Q: What does r²SCAN give for B19 WIr?
A: The volume of the conventional unit cell is 59.49 Å³ and the number of formula units Z is 2.